MnC₄N₄H₂₀Te₂ (space group P1̄, No. 2) was studied in r2SCAN+rVV10, where its modulus of rigidity (G) equals 5 GPa and its Young's modulus equals 14 GPa.